Simulation summary

1. layered LiCrO2 (R-3m): harmonic phonons (r²SCAN+U, with PBEsol+U's Born charges) r2SCAN+U harmonic constant-volume heat capacity at 298 K 72.8 J/(mol K)
2. C2 Ta1 Ti1 (R-3m): PBEsol entropy at 298.15 K 64.72 J/(mol K)
3. Al1 B1 N2 (P-4m2): PET-OMAD-S (machine-learned potential) lowest optical-branch frequency at the BZ center (negative for an imaginary mode) 406.1 cm-1, average linear thermal expansion coefficient at 300 K 3.302 ×10⁻⁶ K⁻¹, α$_{⊥c}$(300 K) 5.447 ×10⁻⁶ K⁻¹, CTE ∥ c at 300 K -0.987 ×10⁻⁶ K⁻¹, mode-averaged Grüneisen parameter at T = 300 K 0.954, isobaric heat capacity C$_{p}$ at T = 300 K 52.68 J/(mol K)
4. Cu2 Li2 Na2 Se3 (I4mm), temperature: 300: PET-MAD, anharmonic (SCPH), at 300 K, on a structure that the potential relaxed and DFT didn't volume at 300 K from SCPH with a machine-learned potential 18.92 Å3/atom, MLP-based SCPH phonon entropy S$_{ph}$ at 300 K 319.5 J/(mol K)
5. C4 Ru1 Sc3 (Immm), element: Ru: a learned potential, harmonic, on a structure that the potential relaxed and DFT didn't ω$_{upper}$/ω$_{lower}$ of the lowest phonon gap (MLIP, 1 if none) 1.16, E$_{ZP}$ (ML potential) 77.7 meV/atom, MLIP vibrational entropy S$_{vib}$ at 298 K 127.2 J/(mol K), average vibrational frequency of Ru from a machine-learning potential 190 cm-1, rms displacement of Ru along one axis at 298 K from a machine-learned potential 0.098 angstrom
6. Ca4 Ge6 Pd7 (Im-3m), element: Pd: PBEsol, harmonic, at constant volume PBEsol harmonic phonon heat capacity C$_{V}$ at 298 K 403 J/(mol K)
7. LiBO2 (I-42d): r²SCAN, harmonic, at constant volume harmonic vibrational heat capacity at 298 K calculated with r2SCAN 53.2 J/(mol K) [observed: LiBO2 (P21/c): heat capacity 59.8 J/(mol K) (298.15 K)]
8. Mo1 P1 (I4$_{1}$md): PBEsol lowest optical-branch frequency at the BZ center (negative for an imaginary mode) 151.8 cm-1, average linear thermal expansion coefficient at 300 K 5.370 ×10⁻⁶ K⁻¹, mode-averaged Grüneisen parameter at T = 300 K 1.513, isobaric heat capacity C$_{p}$ at T = 300 K 43.56 J/(mol K), entropy at 298.15 K 43.68 J/(mol K)
9. Cu2 Na1 O4 Rb1 (Pmmn): r²SCAN+rVV10, harmonic edge wavenumber ratio ν$_{high}$/ν$_{low}$ for the first gap in the r2SCAN lattice vibration spectrum (1 in the absence of a gap) 1.27, r2SCAN zero-point vibrational energy 60.2 meV/atom, harmonic vibrational entropy at 298 K from r2SCAN 192.8 J/(mol K)
10. antiperovskite Sr$_{3}$PbO: PET-OMAD-S (machine-learned potential) average linear thermal expansion coefficient at 300 K 17.00 ×10⁻⁶ K⁻¹, mode-averaged Grüneisen parameter at T = 300 K 1.521, isobaric heat capacity C$_{p}$ at T = 300 K 121.80 J/(mol K), entropy at 298.15 K 206.40 J/(mol K)
11. Cd1 F6 Pt1 (R-3): PET-OMAD-S (machine-learned potential) lowest optical-branch frequency at the BZ center (negative for an imaginary mode) 110.1 cm-1, average linear thermal expansion coefficient at 300 K 10.91 ×10⁻⁶ K⁻¹, mode-averaged Grüneisen parameter at T = 300 K 0.341, isobaric heat capacity C$_{p}$ at T = 300 K 167.52 J/(mol K), entropy at 298.15 K 218.24 J/(mol K)
12. Al1 Ru2 Sc1 (Fm-3m): PBEsol, quasi-harmonic to first order, at constant pressure, with the electrons' part, if any isobaric heat capacity C$_{p}$ at 300 K (PBEsol) 96.0 J/(mol K)
13. As2 F1 O10 Ta3 (C2): a learned potential, harmonic, at constant volume, on a structure that the potential relaxed and DFT didn't harmonic heat capacity at 298 K by a learned potential 296 J/(mol K)
14. Be (P63/mmc), at 3 GPa: PBEsol lowest optical-branch frequency at the BZ center (negative for an imaginary mode) 477.0 cm-1, average linear thermal expansion coefficient at 300 K 9.106 ×10⁻⁶ K⁻¹, α$_{⊥c}$(300 K) 10.04 ×10⁻⁶ K⁻¹, CTE ∥ c at 300 K 7.236 ×10⁻⁶ K⁻¹, mode-averaged Grüneisen parameter at T = 300 K 1.116, isobaric heat capacity C$_{p}$ at T = 300 K 15.29 J/(mol K) [observed: Be (P63/mmc) at ambient pressure: Grüneisen parameter 1.16, heat capacity 15.77 J/(mol K) (293 K); Be (hcp, P63/mmc) at ambient pressure: linear thermal expansion coefficient 12.3 10⁻⁶/K (in the basal plane, 293 K), linear thermal expansion coefficient 11.1 10⁻⁶/K (along c, 323 K, X-ray diffraction); Be (α, P63/mmc) at ambient pressure: linear thermal expansion coefficient 11.5 10⁻⁶/K]
15. Cu2 Li1 Zn3 (P-3m1): PET-OMAD, quasi-harmonic to first order, at constant pressure, on a structure that the potential relaxed and DFT didn't molar heat capacity C$_{p}$ at 300 K using a machine-learning force field 144.0 J/(mol K)
16. half-Heusler LiMgP (F-43m): PET-OMAD-S (machine-learned potential) lowest optical-branch frequency at the BZ center (negative for an imaginary mode) 304.7 cm-1, average linear thermal expansion coefficient at 300 K 15.59 ×10⁻⁶ K⁻¹, mode-averaged Grüneisen parameter at T = 300 K 1.232, isobaric heat capacity C$_{p}$ at T = 300 K 65.76 J/(mol K), entropy at 298.15 K 65.70 J/(mol K)
17. C1 Si1 (P-6m2): PET-OMAD-S (machine-learned potential) lowest optical-branch frequency at the BZ center (negative for an imaginary mode) 124.5 cm-1, average linear thermal expansion coefficient at 300 K 3.557 ×10⁻⁶ K⁻¹, α$_{⊥c}$(300 K) 3.056 ×10⁻⁶ K⁻¹, CTE ∥ c at 300 K 4.560 ×10⁻⁶ K⁻¹, mode-averaged Grüneisen parameter at T = 300 K 0.926, isobaric heat capacity C$_{p}$ at T = 300 K 28.92 J/(mol K) [observed: C1 Si1 (6H, P63mc): heat capacity 26.8 J/(mol K) (300 K); C1 Si1 (hexagonal, P63mc): linear thermal expansion coefficient 4.5 10⁻⁶/K (in the basal plane, average over temperature); C1 Si1 (phase not stated): Grüneisen parameter 0.76 (high-temperature value, thermal expansion); C1 Si1 (α, P63mc): linear thermal expansion coefficient 4 10⁻⁶/K (polycrystal, 298 to 673 K); C1 Si1 (α, hexagonal, P63mc): linear thermal expansion coefficient 4.8 10⁻⁶/K (single crystal, along c, 293 to 1073 K)]
18. Ag4 Ba1 Pb1 S4 (P-3m1), element: Ag: harmonic phonons (PBEsol, with r²SCAN's Born charges) ratio of upper to lower edge frequency of the lowest phonon band gap (PBEsol, 1 if no gap) 1, zero-point vibrational energy calculated with PBEsol 22.8 meV/atom, S$_{vib}$ (298 K, PBEsol) 439 J/(mol K), PBEsol harmonic phonon heat capacity C$_{V}$ at 298 K 240 J/(mol K), normalized first moment of the Ag partial phonon DOS (PBEsol) 66 cm-1, PBEsol average force constant of silver 35 N/m
19. Cu1 Na1 Te1 (P-6m2), element: Na: r²SCAN+rVV10, harmonic, at constant volume harmonic vibrational heat capacity at 298 K calculated with r2SCAN 72.6 J/(mol K)
20. Li2 Rh1 Sc1 Si2 (P-1): a learned potential, harmonic, on a structure that the potential relaxed and DFT didn't ω$_{upper}$/ω$_{lower}$ of the lowest phonon gap (MLIP, 1 if none) 1.04, E$_{ZP}$ (ML potential) 48.9 meV/atom, MLIP vibrational entropy S$_{vib}$ at 298 K 143.4 J/(mol K)
21. CaCN2 (R-3m): LDA lowest optical-branch frequency at the BZ center (negative for an imaginary mode) 263.0 cm-1, isobaric heat capacity C$_{p}$ at T = 300 K 67.92 J/(mol K), entropy at 298.15 K 68.60 J/(mol K) [observed: heat capacity 83.2 J/(mol K) (F5_1, 298 K), standard entropy 81.6 J/(mol K) (F5_1, 298 K)]
22. C4 Ti1 Zr3 (Pm-3m): PBEsol average linear thermal expansion coefficient at 300 K 6.114 ×10⁻⁶ K⁻¹, mode-averaged Grüneisen parameter at T = 300 K 1.709, isobaric heat capacity C$_{p}$ at T = 300 K 150.64 J/(mol K), entropy at 298.15 K 127.84 J/(mol K)
23. B1 LaAs: PET-OMAD-S (machine-learned potential) average linear thermal expansion coefficient at 300 K 12.42 ×10⁻⁶ K⁻¹, mode-averaged Grüneisen parameter at T = 300 K 1.997, isobaric heat capacity C$_{p}$ at T = 300 K 49.92 J/(mol K), entropy at 298.15 K 90.00 J/(mol K)
24. Cd4 S1 Te3 (Cm): PET-OMAD-S (machine-learned potential) average linear thermal expansion coefficient at 300 K 4.439 ×10⁻⁶ K⁻¹, mode-averaged Grüneisen parameter at T = 300 K 0.457, isobaric heat capacity C$_{p}$ at T = 300 K 193.36 J/(mol K), entropy at 298.15 K 364.24 J/(mol K)